Calculated properties

[DFT (r2SCAN)] CoNi2Bi2S2 (C2/m): net moment = 0.00 μB per atom
[PET-OMat-S (machine-learned potential)] Cu4Ir3CoHf4Sc4 (#215): volume = 16.9 Å³ per atom
[hybrid DFT (HSE06)] intermetallic FeRh5Ga4(110) surface (#123), film thickness 6.3 Å: calculated band gap = 0.00 eV
[r²SCAN+rVV10 with HSE06 band edges] P63mc ZnO(11-20) on R-3c InF3(01-12): valence offset (film less substrate) = 2.73 eV, conduction offset (film less substrate) = -1.18 eV
[optB86b-vdW+U] lead mercury zinc telluride PbHg3ZnTe5 (#160): volume = 36.2 Å³ per atom
[DFT (r2SCAN)] Ge-I, As–Bi complex (AsGe–BiGe): metastable transition level above valence band (+2/+1) = 0.18 eV, metastable transition level above valence band (+1/0) = 0.11 eV
[DFT (r2SCAN)] intermetallic Mg4Pd2Ga5 (#10): elastic constant (C11) = 143 GPa, elastic constant (C12) = 43.7 GPa, elastic constant (C13) = 64.6 GPa, elastic constant (C22) = 89.3 GPa, elastic constant (C23) = 35.6 GPa, elastic constant (C33) = 127 GPa
[r²SCAN+SOC] magnesium tantalum oxide MgTa2O6 (#60), electrons as charge carriers: Seebeck coefficient at 900 K (doping 1e+18 per cm³) = -823 μV/K, Seebeck coefficient at 900 K (doping 1e+19 per cm³) = -624 μV/K, Seebeck coefficient at 900 K (doping 1e+20 per cm³) = -426 μV/K, Seebeck coefficient at 900 K (doping 1e+21 per cm³) = -228 μV/K
[r²SCAN+U and HSE06] yttrium magnesium vanadium oxide Y2MgVO6 (#14): static permittivity = 21.4
[r²SCAN+rVV10 with HSE06 band edges] CaS(100) (Fm-3m)/Ca2ZnN2(001) (I4/mmm): valence offset (film less substrate) = -2.29 eV, conduction offset (film less substrate) = -0.494 eV
[r²SCAN+rVV10] yttrium gallium telluride Y5GaTe4 (#87): wavelength (dip in reflectance) = 400 nm, reflectance (dip in reflectance) = 26 %
[DFT (r2SCAN)] intermetallic YNbRh2Bi2 (#31), T/K = 300: lattice thermal conductivity = 5.9 W/(m K), isotopically pure lattice thermal conductivity = 5.9 W/(m K), lattice thermal conductivity in 100 nm grains = 3.4 W/(m K), lattice thermal diffusivity = 3.3 mm²/s, isochoric heat capacity = 1.78 MJ/(m³ K), heat capacity weighted anharmonic linewidth percent of frequency = 0.70
[hybrid DFT (HSE06)] rubidium thorium uranium oxide Rb3ThU2O9 (#156): sizes of the largest moments within atomic spheres (U) = 0.88 μB
[r²SCAN+rVV10] Bi4SeS2 (R-3m): calculated band gap = 0.00 eV
[SCAN] VP2 (C2/m) (remark: doubtful: it includes the strain energy of another functional's geometry): energy of formation = -0.66 eV per atom
[r²SCAN+rVV10] C22H36N4O12 (#2): energy above hull = 164 meV/atom, cohesive energy = 4.59 eV/atom, density = 1.46 g/cm³
[DFT (r2SCAN)] intermetallic Ca3Zn2Al4 (#12): wavelength (dip in reflectance) = 400 nm, reflectance (dip in reflectance) = 51 %
[hybrid DFT (HSE06)] cesium scandium molybdenum oxide CsScMo2O8 (#164), missing O atom (VO), Wyckoff site 6i, x = 0.17, y = 0.83, z = 0.35 (remark: further charges may be stable): transition level above valence band (+2/+1) = 2.92 eV, transition level below conduction band (+2/+1) = 2.29 eV, transition level above valence band (+1/0) = 4.32 eV, transition level below conduction band (+1/0) = 0.88 eV
[DFT (r2SCAN)] intermetallic Pd2Ni13 (#2): density = 9.651 g/cm³, mean distance to the nearest neighbour = 2.444 Å, lattice constant a = 5.591 Å, lattice constant b = 5.632 Å, lattice constant c = 6.150 Å, mean distance from the Ni site to its 12 nearest neighbours = 2.506 Å
[PBEsol+DMFT at 600 K with a fixed double counting, paramagnetic] intermetallic FeNiPt2 (#123): paramagnet's gap by DMFT = 0.0 eV, largest instantaneous local moment along one axis by DMFT = 2.99 μB, paramagnet's largest lasting local moment along one axis by DMFT = 2.82 μB
[hybrid DFT (HSE06)] HfZr2SnC4 (P3m1): calculated smallest direct gap = 1.705 eV
[r²SCAN+rVV10] ScPaTe4 (C2/m): electrons per atom (filled shells, Sc 3d) = 1.7, band centre from the valence band top (filled shells, Sc 3d) = -1.76 eV, electrons per atom (filled shells, Pa 6d) = 2.9, electrons per atom (filled shells, Pa 5f) = 1.6, band centre from the valence band top (filled shells, Pa 5f) = -1.04 eV, electrons per atom (filled shells, Te 5s) = 1.7
[DFT (r2SCAN)] strontium calcium tungsten oxide Sr2CaWO6 (#225): gap slope with pressure = 12.8 meV/GPa, calculated gap slope with log volume = -1.66 eV, calculated least direct gap slope with log volume = -1.78 eV, hydrostatic bulk modulus = 130 GPa
[r²SCAN+rVV10] rubidium sodium thallium phosphide Rb2NaTlP2 (#72): volume = 29.4 Å³ per atom
[r²SCAN+SOC] CdZnS2 (Pmc21), electrons: highest power factor over relaxation time (300 K) = 1.7 ×10¹⁰ W/(m K² s), highest power factor over relaxation time (600 K) = 4.7 ×10¹⁰ W/(m K² s), highest power factor over relaxation time (900 K) = 8.4 ×10¹⁰ W/(m K² s)
[DFT (r2SCAN)] intermetallic BaMg2Pt (#160): density = 5.569 g/cm³, mean distance to the nearest neighbour = 2.882 Å, lattice constant a = 4.713 Å, lattice constant c = 17.72 Å, mean distance from the Pt site to its 7 nearest neighbours = 2.843 Å
[DFT (r2SCAN)] AgTaO2F2 (P21/m): gap slope with pressure = -4.3 meV/GPa, calculated gap slope with log volume = 0.24 eV, calculated least direct gap slope with log volume = -0.24 eV, hydrostatic bulk modulus = 55.2 GPa
[DFT (r2SCAN)] fcc Rh (#225), migration of the He interstitial: migration barrier (in all three dimensions) = 0.12 eV
[r²SCAN+SOC] Cd2OTe (I-42d), electrons (remark: The undoped crystal's own electrons and holes change the coefficient by 10 μV/K or more up to 10¹⁸ per cm³ at 300 K, up to 10¹⁹ at 600 K and up to 10¹⁹ at 900 K, and the second set's often at heavier doping and lower temperature too. Those values hang on the gap, and on giving electrons and holes the same relaxation time. r2SCAN usually makes a gap too narrow. HSE06 gives these bands a gap of 0.41 eV): Seebeck coefficient at 600 K (doping 1e+18 per cm³) = -70 μV/K, Seebeck coefficient at 600 K (doping 1e+19 per cm³) = -76 μV/K
[DFT (r2SCAN)] intermetallic Ta2Pd5Pt5 (#12): unscreened plasma energy of free electrons = 2.93 eV, least unscreened plasma energy over polarisations = 2.70 eV, sunlight absorbed by an opaque piece = 38 %, daylight through a 10 nm film = 14 %, width of hyperbolic range = 0.00 eV, mean interband ε2 from 800 to 2500 nm = 51
[DFT (r2SCAN)] intermetallic Nb3Mn8Ir (#156): resistivity times mean free path along worst axis = 61.5 ×10⁻¹⁶ Ω m²
[DFT (r2SCAN)] KH2PO4 (#43): electron density of states mass = 0.52 m_e, effective density of conduction states at 300 K = 9.4e+18 per cm³, distance to the next conduction band = 2.45 eV, hole mass = 16 m_e, hole density of states mass = 21 m_e, effective density of valence states at 300 K = 2.3e+21 per cm³